[hybrid DFT (HSE06)] Cu2CdGe4S10 (I-42d): calculated band gap = 2.40 eV